r2SCAN + spin-orbit coupling predicts that conduction electrons in Nb3Y11O24 (space group P1, triclinic) (remark: The electrons are so heavy that they may hop rather than move in bands, which the calculation assumes) has a highest power factor over relaxation time (300 K) of 2.2 ×10¹⁰ W/(m K² s), a highest power factor over relaxation time (600 K) of 1.8 ×10¹⁰ W/(m K² s) and a highest power factor over relaxation time (900 K) of 1.6 ×10¹⁰ W/(m K² s).
r2SCAN+SOC gives Pb2Cs2I5Br (space group Amm2, orthorhombic) a hole mass (harmonic mean over directions) of 0.176 m_e.
PBEsol gives L12 PtFe3 (-2.4% biaxial strain in the (110) plane) (remark: without LO-TO splitting) a highest zone-center phonon of 311 cm⁻¹.
r2SCAN + spin-orbit coupling gives electrons in NbIrSi (space group Pnma) (remark: The undoped crystal's own electrons and holes change the coefficient by 10 μV/K or more up to 10²¹ per cm³ at 300 K, up to 10²¹ at 600 K and up to 10²¹ at 900 K, and the second set's often at heavier doping and lower temperature too. Those values, of which some even have their sign reversed, hang on the overlap, and on giving electrons and holes the same relaxation time. HSE06 gives these bands no gap) a highest power factor over relaxation time (300 K) of 0.00097 ×10¹⁰ W/(m K² s), a highest power factor over relaxation time (600 K) of 0.26 ×10¹⁰ W/(m K² s) and a highest power factor over relaxation time (900 K) of 0.82 ×10¹⁰ W/(m K² s).
r²SCAN gives BiMg5La6 (space group Cmmm, orthorhombic) an electrons per atom (filled shells, Bi 6p) of 3.7 and a band centre from the Fermi level (filled shells, Bi 6p) of -2.54 eV.
r2SCAN+rVV10 gives CoRb2Se2 (space group Ibam, orthorhombic) a nearest neighbours (Co–Se) of 2.45 Å and a nearest neighbours (Rb–Se) of 3.45 Å.
r²SCAN predicts that PtIrRuTi (space group Pmmm, orthorhombic) has a mean Bader basin volume (Ti) of 8.6 Å³, a mean Bader basin volume (Ru) of 14.7 Å³, a mean Bader basin volume (Ir) of 17.0 Å³ and a mean Bader basin volume (Pt) of 17.1 Å³.
r²SCAN gives AlBaGeF (space group P4/nmm, tetragonal) (at 600 K) a median speed (heat carriers along the worst direction) of 1.7 km/s and a median lifetime (heat carriers along the worst direction) of 11 ps.
r²SCAN predicts that Al5InTi6 (space group Immm, orthorhombic) has a field gradient Vzz (In) of -11.3 ×10²¹ V/m², a field gradient's asymmetry (In) of 0.01, a quadrupole coupling size (In) of 211 MHz and a highest NQR line (In) of 35.1 MHz.
r2SCAN+U predicts that RuNp3Rb2O12 (space group P-1, triclinic) has an other spins edge below the valence band top of 0.62 eV and an other spins edge above the conduction band bottom of 0.34 eV.
r²SCAN predicts that Sc3N (space group R-3) has a magnetic moment of 0.00 μB per atom.
r2SCAN+rVV10 predicts that SnNp3Cs3S8 (space group R-3m, rhombohedral) has a states at Fermi level with spin-orbit coupling of 0.41 per eV per atom.
PET-MAD-S 1.6 (machine-learned potential) predicts that Pb3Sn2Si3 (space group Cmm2, orthorhombic) (+1% biaxial strain in the (001) plane) has a lowest optical phonon at the zone centre (negative if imaginary) of 25.51 cm⁻¹.
r2SCAN+rVV10 gives PtIn2(111)/Ga2Te5(100) (remark: this method failed a lab check: work of separation) a work of separation of 0.79 J/m².
MACE-MPA-0 (machine-learned potential) gives Zr2CO (space group P4/mmm, tetragonal) (remark: doubtful: the cell and its end members may not have kept one structure) an energy of mixing from ZrC and ZrO in the Fm-3m structure of -150.1 meV/atom.
r²SCAN predicts that PaCu5 (space group F-43m) has a nearest neighbours (Cu–Cu) of 2.44 Å and a nearest neighbours (Pa–Cu) of 2.90 Å.